compound; space group; case; theory; remark; result; measured
Ba3Se2S; P-3m1; -; r2SCAN+rVV10; -; "m* of holes parallel to the (001) plane 0.96 m_0; effective mass of holes in the c direction 0.92 m_0"; -
SnGe2SiO8; C2/m; -; PBEsol; -; cell volume per atom 9.6 Å³ per atom; -
Ag3UI2Br6; C2/m; -; r2SCAN+U; -; "EFG tensor eigenvalue Vzz for I -35.5 ×10²¹ V/m²; I-site field-gradient asymmetry parameter 0.65; I quadrupolar coupling constant CQ (absolute value) 590 MHz; frequency of the uppermost I NQR line 166 MHz"; -
La6Ru2Zn; C2/m; -; r2SCAN; -; "unscreened Drude plasma energy 2.92 eV; lowest principal unscreened plasma frequency 2.79 eV; energy of the lowest-lying plasmon 11.21 eV; negative of the ratio of the real to the imaginary part of the permittivity at 633 nm 0.07; solar absorptance of an opaque sample 38 %; visible transmittance T_vis at a film thickness of 10 nm 20 %"; -
Sc7Ni3; P63mc; -; r2SCAN; -; "(ρλ)_max (worst transport axis) 31.8 ×10⁻¹⁶ Ω m²; current spin polarisation P 13 %"; -
ZrTi7Ni5; Imm2; -; r2SCAN; -; magnetic moment per atom 0.00 μB per atom; -
EuPdGe; P21/c; -; r2SCAN; metallic, and in good metals electrons carry most of the heat; "B/G ratio 2.36; vl 3.24 km s⁻¹; S-wave velocity VS 1.69 km s⁻¹; mean sound speed 1.89 km s⁻¹; Debye temperature 201 K; minimum lattice thermal conductivity 0.47 W/(m·K)"; -
Cu2HgSnTe2Se2; Fmm2; -; r2SCAN+rVV10; -; "stiffness matrix element C44 25.0 GPa; stiffness matrix element C55 28.5 GPa; stiffness matrix element C66 12.3 GPa"; -
TbMgSn; I4/mmm; -; r2SCAN; -; "EFG tensor eigenvalue Vzz for Mg 0.46 ×10²¹ V/m²; Mg-site field-gradient asymmetry parameter 0.38; Mg quadrupolar coupling constant CQ (absolute value) 2.22 MHz; frequency of the uppermost Mg NQR line 0.649 MHz; EFG tensor eigenvalue Vzz for Sn 6.62 ×10²¹ V/m²; Sn-site field-gradient asymmetry parameter 0.00"; -
L21 MnCu2Al; -; -; TPSS; -; calculated energy band gap 0.00 eV; band gap 0 eV (Heusler, metallic, no gap)
alpha-Co2P2O7; -; temperature: 300 K; r2SCAN+U; -; "a-axis lattice thermal conductivity of a single 100 nm grain 3.0 W/(m·K); single-grain lattice thermal conductivity κl (b axis, 100 nm grain) 2.6 W/(m·K); intragranular κ_lat along the c axis (grain size 100 nm) 2.8 W/(m·K)"; -
Ga4SiO8; C2/m; P_Si; DD-RSH-CAM; -; "E(+/0) - E_VBM 5.05 eV; donor ionization energy (+/0) 1.27 eV; acceptor ionization energy (0/-) 5.68 eV; E_CBM - E(0/-) 0.64 eV"; -